DFT results

## rhombohedral AlLaO3 in R-3c, uniaxially strained by -0.8% along [0001]
PBEsol results
remark: without LO-TO splitting
top zone-centre optical mode: 756 cm^-1

## Au4PtBa in Cmmm, 2 GPa
SevenNet-0 (machine-learned potential) results
remark: without LO-TO splitting
top zone-centre optical mode: 143 cm^-1

## Be3CdS3Se in Pmm2, uniaxially strained by +1.5% along [100]
LDA results
remark: without LO-TO splitting
top zone-centre optical mode: 614 cm^-1

## Ni5VAs in P4/mmm
LDA results
remark: without LO-TO splitting
top zone-centre optical mode: 310 cm^-1

## Ge3Sn3Se2Te4 in C2/m
PBEsol results
remark: without LO-TO splitting
top zone-centre optical mode: 150 cm^-1

## Zn2Cd4Se5Te in P3m1, 1.5 GPa
PBEsol results
remark: without LO-TO splitting
top zone-centre optical mode: 223 cm^-1

## VPt in P4/mmm, -2% uniaxial strain along [001]
optB88-vdW results
remark: without LO-TO splitting
top zone-centre optical mode: 233 cm^-1

## SnC2N2O2 in P-1
rVV10 results
remark: without LO-TO splitting
top zone-centre optical mode: 2202 cm^-1